{"formula": "K5BrCl4", "sg": "R-3m, no. 166", "xc": "r2SCAN", "cell volume V (hexagonal axes) [Å³]": 962.4, "number of formula units Z": 3}
{"formula": "ordered W1.5Mo0.5Ru", "sg": "P4/mmm, no. 123", "xc": "MACE-MPA-0 (machine-learned potential)", "cell volume V [Å³]": 91.95, "number of atoms in the cell": 6, "volume per atom [Å³]": 15.33}